Calculated properties

Cs2SnF6 [P-3m1] was studied in SevenNet-l3i5 (machine-learned potential), where its cell volume equals 185.0 Å³ and its number of formula units Z equals 1.
Mo2RhV3 [P4/mmm, no. 123] was studied in GGA-PBEsol, where its conventional cell volume equals 82.89 Å³, its number of formula units Z equals 1 and its volume per atom equals 13.81 Å³.
WSi8 [I4/mmm] was studied in SG4, where its cell volume (Z = 2) equals 245.6 Å³.
Fe3RhTa2 [P6_3/mmc, no. 194] was studied in r²SCAN, where its cell volume V (Z = 2) equals 168.0 Å³ and its volume per atom equals 14.00 Å³.
Within PBE+D3(BJ), HfSSe [P2/m, no. 10] is found to have a unit cell volume of 137.7 Å³, a number of atoms in the cell of 6 and a volume per atom of 22.94 Å³.
Mg2O4Pd [Imma, no. 74] was studied in r²SCAN, where its unit-cell volume equals 305.2 Å³, its number of atoms in the cell equals 28 and its volume per atom equals 10.90 Å³.
Within r²SCAN+SOC, K2Sb2STe2Se [P1] is found to have a volume of the conventional unit cell of 294.2 Å³, a number of atoms in the cell of 8 and a volume per atom of 36.78 Å³.
Within Stillinger-Weber (force field), Cd6S3Se2Te [P31m, no. 157] is found to have a unit cell volume of 326.1 Å³ and a number of formula units Z of 1.
Within r²SCAN+rVV10, orthorhombic BaO3Ti is found to have a unit cell volume of 128.3 Å³, a number of atoms in the cell of 10 and a volume per atom of 12.83 Å³.
PdAu2Sn4 [R-3m] was studied in PET-MAD-S 1.6 (machine-learned potential), where its cell volume (hexagonal axes, Z = 3) equals 484.3 Å³.
Within r²SCAN, SeTe2Y3 [P-3m1, no. 164] is found to have a unit-cell volume (Z = 1) of 164.7 Å³ and a volume per atom of 27.45 Å³.
Within HSE, CuMo3 [P2/m, no. 10] is found to have a unit cell volume (Z = 1) of 58.75 Å³.
Si7C [Cm] was studied in GFN1-xTB (tight binding), where its cell volume V equals 304.2 Å³ and its number of formula units Z equals 2.
CdO3Sn2 [P4/nmm, no. 129] was studied in DFT-LDA, where its volume of the conventional unit cell (Z = 2) equals 216.5 Å³.
Within PET-OMAD-S (machine-learned potential), LiH [Fm-3m] is found to have a unit cell volume (Z = 4) of 62.39 Å³.
MnO8RbS2 [C2/m, no. 12] was studied in r²SCAN+U, where its cell volume equals 354.2 Å³ and its number of formula units Z equals 2.
Cu3Au-type Pt3Sc was studied in r²SCAN, where its volume of the unit cell (Z = 1) equals 62.92 Å³ and its volume per atom equals 15.73 Å³.
Within PBE+U, AlBa2CrO5 [Imma, no. 74] is found to have a unit cell volume of 519.1 Å³ and a number of atoms in the cell of 36.
AuK2Zn [R3m, no. 160] was studied in rev-vdW-DF2, where its volume of the unit cell (hexagonal axes) equals 452.9 Å³ and its number of formula units Z equals 3.
HfZr3 [P6_3/mmc, no. 194] was studied in r²SCAN, where its conventional cell volume equals 185.8 Å³ and its number of atoms in the cell equals 8.
Within r²SCAN, CoIn2Sn [P6_3/mmc, no. 194] (remark: doubtful) is found to have a conventional cell volume (Z = 2) of 165.3 Å³ and a volume per atom of 20.67 Å³.
LiAgI2 [P-4m2] was studied in r²SCAN+rVV10, where its unit-cell volume equals 132.9 Å³ and its number of atoms in the cell equals 4.
Co4Pd [C2/c, no. 15] was studied in r²SCAN+rVV10, where its unit cell volume equals 230.6 Å³ and its number of atoms in the cell equals 20.
Within SevenNet-0 (machine-learned potential), Ca2O6ScTa [P4/mmm, no. 123] is found to have a volume of the conventional unit cell of 132.0 Å³ and a number of atoms in the cell of 10.